SevenNet-0 (machine-learned potential) predicts that rhombohedral rubidium hexafluoroiridate(V) (space group #166) has a conventional cell volume (hexagonal axes) of 418.0 Å³ and a number of formula units Z of 3.

DFT (PBEsol) gives cubic carbon dioxide (space group #225) a cell volume (Z = 4) of 86.67 Å³.

DFT (PBEsol) gives orthorhombic aluminum niobate (space group #36) a cell volume of 285.0 Å³, a number of formula units Z of 4 and a volume per atom of 11.88 Å³.

DFT (PBEsol) predicts that orthorhombic Pd-Au-In-Bi compound Pd10Au2InBi3 (space group #47) has a unit cell volume of 271.3 Å³ and a number of atoms in the cell of 16.